First-principles data

When Ag7Ga2Al2 (space group Imm2) is calculated with r2SCAN, the resistivity times mean free path along worst axis is 17.3 ×10⁻¹⁶ Ω m².
We ran r2SCAN on trigonal Mg1 S14 Si2 Y6 (space group P3) and found that its highest polar longitudinal frequency is 581 cm-1.
When trigonal C1 Hf2 N3 Ti2 (space group P3m1) is calculated with PBEsol, the volume is 10.6 Å³ per atom.
We ran r2SCAN+rVV10 on SnH5C2PO3 (space group Cc) and found that its elastic constant (C11) is 46.8 GPa, its elastic constant (C12) is 4.2 GPa, its elastic constant (C13) is 17.3 GPa, its elastic constant (C22) is 28.5 GPa, its elastic constant (C23) is 8.3 GPa and its elastic constant (C33) is 27.6 GPa.